{"formula": "Mg3SbP", "sg": "R3c, rhombohedral", "xc": "r2SCAN+rVV10", "volume of the conventional unit cell (hexagonal axes) [Å³]": 696.3, "number of formula units Z": 6}
{"formula": "Ir3MnLa2P4", "sg": "P-4m2, tetragonal", "xc": "SCAN+rVV10", "volume of the conventional unit cell (10 atoms) [Å³]": 163.3}
{"formula": "ReNaCl6", "sg": "R-3, rhombohedral", "xc": "r2SCAN+D3(BJ)-ATM", "volume of the conventional unit cell (hexagonal axes, Z = 3) [Å³]": 623.8}
{"formula": "rock salt GaN", "xc": "PBEsol", "volume of the conventional unit cell [Å³]": 75.30, "number of atoms in the cell": 8}
{"formula": "LuNaTe2", "sg": "P6_3/mmc, hexagonal", "xc": "r2SCAN+rVV10", "volume of the conventional unit cell [Å³]": 246.2, "number of formula units Z": 2}
{"formula": "ZrTe2", "sg": "R-3m", "xc": "r2SCAN+D3(BJ)", "volume of the conventional unit cell (hexagonal axes, Z = 3) [Å³]": 287.7}
{"formula": "HgSrKSb", "sg": "F-43m, cubic", "xc": "WC", "volume of the conventional unit cell (16 atoms) [Å³]": 509.1, "volume per atom [Å³]": 31.82}
{"formula": "VNbO5", "sg": "Pnma, orthorhombic", "xc": "r²SCAN", "volume of the conventional unit cell (Z = 4) [Å³]": 461.7, "volume per atom [Å³]": 16.49}
{"formula": "Au2H2PCl", "sg": "Pm, monoclinic", "xc": "PBE+D3(BJ)", "volume of the conventional unit cell (Z = 1) [Å³]": 109.6, "volume per atom [Å³]": 18.27}
{"formula": "PtAu", "sg": "R3m", "xc": "r²SCAN", "volume of the conventional unit cell (hexagonal axes) [Å³]": 294.5, "number of formula units Z": 9}
{"formula": "Cr9W4", "sg": "R-3m, rhombohedral", "xc": "PBEsol", "volume of the conventional unit cell (hexagonal axes) [Å³]": 494.8, "number of formula units Z": 3}
{"formula": "ZnSe", "sg": "P6_3/mmc, hexagonal", "xc": "rSCAN", "volume of the conventional unit cell (4 atoms) [Å³]": 75.79, "volume per atom [Å³]": 18.95}
{"formula": "MoHg7Tl16Te16", "sg": "Cm, monoclinic", "xc": "r2SCAN+rVV10", "volume of the conventional unit cell (80 atoms) [Å³]": 2673, "volume per atom [Å³]": 33.41}
{"formula": "Be2Rh", "sg": "I4/mmm, tetragonal", "xc": "PBE", "volume of the conventional unit cell (Z = 2) [Å³]": 59.88, "volume per atom [Å³]": 9.980}
{"formula": "CdAu2SnS4", "sg": "P2/c", "xc": "r²SCAN", "volume of the conventional unit cell [Å³]": 382.1, "number of atoms in the cell": 16}
{"formula": "CuZrGe", "sg": "P4/nmm, tetragonal", "xc": "N12", "volume of the conventional unit cell [Å³]": 95.33, "number of atoms in the cell": 6}